With r2SCAN+D3(BJ), we obtain for CdI2-type titanium ditelluride a volume of the unit cell of 81.01 Å³, a number of formula units Z of 1 and a volume per atom of 27.00 Å³.

With DFT-r2SCAN, we obtain for WTi3C2As2 (space group P3m1, trigonal) a volume of the unit cell (8 atoms) of 105.5 Å³.

With r2SCAN+rVV10, we obtain for GdN (gadolinium nitride) (space group Fm-3m, cubic) a volume of the unit cell of 121.9 Å³, a number of formula units Z of 4 and a volume per atom of 15.24 Å³.

Calculations on GaInAlTe3 (space group C2/m, monoclinic) with DFT-r2SCAN yield a volume of the unit cell (24 atoms) of 653.4 Å³ and a volume per atom of 27.23 Å³.

With DFT-r2SCAN, we obtain for In5Co2Zr4 (space group P2/m, monoclinic) a volume of the unit cell of 223.3 Å³ and a number of formula units Z of 1.

With DFT-r2SCAN, we obtain for SnPd2Au (space group P-6m2, hexagonal) a volume of the unit cell of 72.57 Å³ and a number of atoms in the cell of 4.

Calculations on Hf2SrBaO6 (space group I-42m, tetragonal) with DFT-PBEsol yield a volume of the unit cell of 278.2 Å³, a number of formula units Z of 2 and a volume per atom of 13.91 Å³.

With DFT-PBE, we obtain for LiMg7 (space group Im-3m) a volume of the unit cell of 357.5 Å³ and a number of formula units Z of 2.

With DFT-r2SCAN, we obtain for Sc2Hf2B5C (space group P-3m1) a volume of the unit cell of 225.6 Å³ and a number of atoms in the cell of 20.

Calculations on ramsdellite-type titanium dioxide with r2SCAN+rVV10 yield a volume of the unit cell of 133.3 Å³, a number of formula units Z of 4 and a volume per atom of 11.11 Å³.

With DFT-PBEsol, we obtain for AgSbSe (space group Pnma, orthorhombic) a volume of the unit cell of 341.9 Å³, a number of atoms in the cell of 12 and a volume per atom of 28.49 Å³.

With r2SCAN+D3(BJ)-ATM, we obtain for Sc2ZnGeO6 (space group R3) a volume of the unit cell (hexagonal axes, 30 atoms) of 321.0 Å³.

Calculations on Al6Cu4P16S (space group Fd-3m, cubic) with r2SCAN+rVV10 yield a volume of the unit cell (216 atoms) of 4018 Å³.

With DFT-r2SCAN, we obtain for Li2Si2O3Se2 (space group P2, monoclinic) a volume of the unit cell (Z = 2) of 337.0 Å³.

Calculations on Al2GaInN4 (space group P-42m, tetragonal) with DFT-r2SCAN yield a volume of the unit cell of 94.74 Å³ and a number of formula units Z of 1.

With DFT-PBEsol, we obtain for In4Pd3 (space group P4/mmm, tetragonal) a volume of the unit cell (Z = 1) of 132.7 Å³.

Calculations on ScGe (scandium monogermanide) (space group Cmcm, orthorhombic) with DFT-PBE yield a volume of the unit cell (Z = 4) of 154.2 Å³.

With r2SCAN+rVV10, we obtain for MgCa3Te4 (space group P4/mmm, tetragonal) a volume of the unit cell (Z = 1) of 244.7 Å³ and a volume per atom of 30.59 Å³.

Calculations on Fe9B2As4 (space group I-42m, tetragonal) with DFT-r2SCAN yield a volume of the unit cell of 356.1 Å³, a number of formula units Z of 2 and a volume per atom of 11.87 Å³.

Calculations on CoMoSi (space group P4/nmm, tetragonal) with DFT-r2SCAN yield a volume of the unit cell of 75.14 Å³ and a number of formula units Z of 2.

Calculations on Al3Cu3MoNb (space group Pmm2, orthorhombic) with DFT-r2SCAN yield a volume of the unit cell of 113.7 Å³, a number of atoms in the cell of 8 and a volume per atom of 14.22 Å³.

Calculations on Pd8Si2P (space group C2/m) with DFT-PBEsol yield a volume of the unit cell (22 atoms) of 309.0 Å³.

With r2SCAN+rVV10, we obtain for GeSiS3 (space group P2_1/c, monoclinic) a volume of the unit cell of 462.6 Å³, a number of atoms in the cell of 20 and a volume per atom of 23.13 Å³.

With r2SCAN+rVV10, we obtain for TcNbO4Cl4 (space group Amm2, orthorhombic) a volume of the unit cell (Z = 2) of 414.2 Å³.

With PET-OMAD-S (machine-learned potential), we obtain for Y3ScP4 (space group Pm-3m) a volume of the unit cell of 169.7 Å³ and a number of formula units Z of 1.

Calculations on Mg2KCsF6 (space group P4/mmm, tetragonal) with DFT-r2SCAN yield a volume of the unit cell (10 atoms) of 136.1 Å³.

Calculations on ZrNi2Ge (space group P63/mmc) with DFT-PBEsol yield a volume of the unit cell (Z = 2) of 112.2 Å³.

Calculations on CuCo2Mg3 (space group Cmmm, orthorhombic) with mBEEF yield a volume of the unit cell (12 atoms) of 165.8 Å³.

With HISS, we obtain for Al2AgCuSe2Te2 (space group P1, triclinic) a volume of the unit cell (8 atoms) of 207.2 Å³.

With DFT-r2SCAN, we obtain for Sn7CdAg24 (space group Imm2, orthorhombic) a volume of the unit cell of 1197 Å³ and a number of atoms in the cell of 64.

Calculations on BeCu2SiTe4 (space group P-42m, tetragonal) with DFT-r2SCAN yield a volume of the unit cell of 200.7 Å³, a number of formula units Z of 1 and a volume per atom of 25.09 Å³.

With r2SCAN+rVV10, we obtain for WSiO5 (space group C2/c, monoclinic) a volume of the unit cell of 342.4 Å³ and a number of atoms in the cell of 28.